First-principles data

With DFT (r2SCAN), we obtain for the (001) surface of La4PdAu3 [Pmm2] (ending in La over Au and, on the other side, ending in La over Pd) a mean surface energy of 0.79 J/m² and a mean tensile surface stress averaged over directions of 1.1 N/m.

Calculations on the (10-11) surface of SrHfSb2 [R-3m] (ending in Sr over Sb and, on the other side, ending in Sb over Hf) with r²SCAN+rVV10 yield a mean surface energy of 1.05 J/m² and a mean tensile surface stress averaged over directions of 0.3 N/m.